monoclinic K₃Tb₂TmSe₆ (C2/m, No. 12) by r²SCAN+rVV10 (remark: 4f levels left out) → ΔE_hull 1 meV per atom, volumetric mass density 5.27 g/cc
monoclinic AgTe₂Cl (P2₁/c, No. 14) by r²SCAN+rVV10 → ΔE_hull 0.0 meV per atom, cohesive energy of the solid 2.71 eV per atom, volumetric mass density 5.66 g/cc, formation energy per atom including spin-orbit coupling -0.340 eV per atom
trigonal CaCeInCl₆ (P3̄1c, No. 163) by r²SCAN+U → ΔE_hull 40 meV per atom, volumetric mass density 2.81 g/cc
Sr2InIO6 (C2/m) by DFT (r2SCAN) → ΔE_hull 176 meV per atom, cohesive energy of the solid 4.27 eV per atom, volumetric mass density 5.97 g/cc, formation energy per atom including spin-orbit coupling -1.832 eV per atom